When CrMnIrAl [F-43m] is calculated with r²SCAN, the CIELAB lightness L* is 76, the a* coordinate in CIELAB color space is -1, the color parameter b* is 11 and the chroma C* is 11. We ran r²SCAN+rVV10 on tetragonal KLi2CuI4 [I-42m, tetragonal] and found that its hull distance is 52 meV/atom, its cohesive energy (E_coh) is 2.87 eV atom⁻¹, its calculated density is 4.04 g cm⁻³ and its ΔEf with SOC is -1.088 eV atom⁻¹. When tetragonal Pd6CuAg [P4/mmm, tetragonal] is calculated with r²SCAN, the average Bader volume of Pd is 15.4 Å³, the average Bader volume of Cu is 11.2 Å³ and the average Bader volume of Ag is 14.8 Å³. We ran r²SCAN with HSE06 band edges on a substitutional nitrogen impurity at the oxygen site in triclinic Ag2CuAsO4 [P1, triclinic] (position 1a, x/a = 0.09, y/b = 0.26, z/c = 0.26) and found that its number of unpaired electrons (q = 0) is 1 and its number of unpaired electrons (q = -1) is 0.00.